DFT results

Crystal, Symmetry, Functional, Result
O6Si2Ti, "C2, #5", r²SCAN, unit cell volume 257.6 Å³; number of atoms in the cell 18
Pb2SeTe, "P-4m2, #115", PET-OMAD-S (machine-learned potential), unit cell volume 169.1 Å³; number of formula units Z 1
AuTh, "Cmcm, #63", MACE-MPA-0 (machine-learned potential), unit cell volume (8 atoms) 211.5 Å³; volume per atom 26.43 Å³
Al2N4ZnZr, "Pm, #6", PET-OMat-S (machine-learned potential), unit cell volume (8 atoms) 98.09 Å³